[hybrid DFT (HSE06)] Ga3Al3P2Sb4 (space group P3m1, No. 156) (remark: doubtful: it includes the strain energy of another functional's geometry): formation energy = -0.30 eV per atom
[r2SCAN+rVV10 with HSE06 band edges] CuCdAlTe3 (space group Cm), Mg on Cu's site: (+1/0) CTL above the VBM = 1.49 eV, (+1/0) CTL below the CBM = 0.02 eV
[MACE-MPA-0 (machine-learned potential)] Ti3RuZn2 (space group P4/mmm, No. 123) (remark: without LO-TO splitting): ω_max(Γ) = 245 cm⁻¹
[DFT-LDA] Zr2FeN (space group P6_3/mmc, No. 194): elastic stiffness c13 = 116.4 GPa, elastic stiffness c33 = 357.1 GPa, elastic stiffness c44 = 56.98 GPa, highest spin magnetic moment among all atomic sites = 0.735 μB, E_MCA (positive: easy axis, negative: easy plane) = -0.019 meV/atom, magnetocrystalline anisotropy energy density (positive for an easy axis) = -0.217 MJ/m³
[r2SCAN+rVV10] Zr3Te4S2 (space group P3m1): shear elastic modulus = 20.8 GPa, Young's modulus E = 50.7 GPa, Poisson's ratio = 0.22, ρ = 5.54 g/cm3, inverse volume compressibility = 26.9 GPa, universal anisotropic index = 2.0
[HSE06 + SOC] SrAlB3O7 (space group Cmme, No. 67), electron carriers: peak τ-scaled power factor σS²/τ at 300 K = 3.7 ×10¹⁰ W/(m K² s), peak τ-scaled power factor σS²/τ at 600 K = 10 ×10¹⁰ W/(m K² s), peak τ-scaled power factor σS²/τ at 900 K = 20 ×10¹⁰ W/(m K² s)
[r2SCAN+U] V3O2F6 (space group P-1, No. 2): stiffness matrix element C44 = 33.1 GPa, stiffness matrix element C55 = 64.0 GPa, stiffness matrix element C66 = 80.3 GPa, stiffness matrix element C14 = -5.2 GPa, stiffness matrix element C15 = -2.0 GPa, stiffness matrix element C16 = 1.4 GPa
[DFT (r2SCAN)] Sc2Co3Si (space group R-3m): reflectance at 450 nm = 50 %, reflectance at 550 nm = 54 %, reflectance at 633 nm = 60 %, reflectance at 650 nm = 61 %